DFT results

We ran r²SCAN+rVV10 on ScMnSr2Se5 [Cmc2_1] and found that its local magnetic moment on Mn is 3.79 Bohr magnetons.
When AlNb6Sb [Pm-3] is calculated with r2SCAN, the local magnetic moment on Nb is 0.11 Bohr magnetons.
When Pt2Ni5V [Pbam] is calculated with r2SCAN, the local magnetic moment on V is -0.67 Bohr magnetons and the local magnetic moment on Pt is 0.17 Bohr magnetons.
We ran r2SCAN on CoTaAs [Pnma] and found that its local magnetic moment on Ta is 0.03 Bohr magnetons and its local magnetic moment on Co is 0.80 Bohr magnetons.
We ran r2SCAN on LiPuOTe [P4/nmm] and found that its local magnetic moment on Pu is 4.41 Bohr magnetons and its local magnetic moment on O is -0.04 Bohr magnetons.
We ran r²SCAN+U+rVV10 on Na2PbMnBr8 [P2/m] and found that its local magnetic moment on Pb is -0.10 Bohr magnetons and its local magnetic moment on Mn is 4.01 Bohr magnetons.
When PuBr4 (plutonium tetrabromide) [C2/c] is calculated with r²SCAN+rVV10, the local magnetic moment on Pu is 4.01 Bohr magnetons.
When Sn2MnZr3Hf3 [P-62m] is calculated with r2SCAN, the local magnetic moment on Hf is -0.04 Bohr magnetons, the local magnetic moment on Zr is 0.04 Bohr magnetons and the local magnetic moment on Mn is 2.77 Bohr magnetons.
When IrCr2BiO8 [Cmmm] is calculated with r²SCAN+U, the local magnetic moment on Cr is 2.31 Bohr magnetons and the local magnetic moment on Ir is -0.65 Bohr magnetons.
We ran r2SCAN on V4Cr2Se9 [C2/c] and found that its local magnetic moment on Cr is 3.01 Bohr magnetons.
We ran r2SCAN on Pt3Co3Hf2 [Pmmm] and found that its local magnetic moment on Hf is -0.20 Bohr magnetons.
We ran r2SCAN on GaZn2Y5 [I4/mcm] and found that its local magnetic moment on Ga is 0.04 Bohr magnetons.
When AgPd14Ni [Amm2] is calculated with r2SCAN, the local magnetic moment on Ni is 1.27 Bohr magnetons.
When CoTi4P6O24 [R-3] is calculated with r²SCAN+U, the local magnetic moment on Co is 2.69 Bohr magnetons.
We ran r²SCAN+rVV10 on CuMn5Te8 [F-43m] and found that its local magnetic moment on Cu is -0.11 Bohr magnetons.
When PuInTl2Cl8 [P2/m] is calculated with r²SCAN+rVV10, the local magnetic moment on Pu is 4.70 Bohr magnetons.
We ran r2SCAN on SnRu2Mg [Fm-3m] and found that its local magnetic moment on Ru is 0.27 Bohr magnetons.
We ran r2SCAN on GaCo6Fe5 [Immm] and found that its local magnetic moment on Ga is -0.06 Bohr magnetons.
When PdEu2H4 [Pnma] is calculated with r2SCAN, the local magnetic moment on Pd is -0.06 Bohr magnetons.
When Cu2PtY5 [I4/mcm] is calculated with r2SCAN, the local magnetic moment on Pt is 0.05 Bohr magnetons.
When Au2Pd3Fe [Cmmm] is calculated with r2SCAN, the local magnetic moment on Fe is 3.54 Bohr magnetons.
When K4UPu3O12 [Immm] is calculated with r2SCAN, the local magnetic moment on U is 0.05 Bohr magnetons.
We ran r2SCAN on In3PtTi12 [P4/mmm] and found that its local magnetic moment on Pt is 0.09 Bohr magnetons.
When Ni12Ti [I4/mmm] is calculated with r2SCAN, the local magnetic moment on Ti is -0.41 Bohr magnetons.